C32H28Cu2N4O12 [P-1, triclinic] | r2SCAN+rVV10 | hole mass within layers: 19 m_e | hole density of states mass: 8.3 m_e | effective density of valence states at 300 K: 6e+20 per cm³ | distance to the next valence band of its spin: 0.00 eV | distance to the valence top of the other spin: 0.09 eV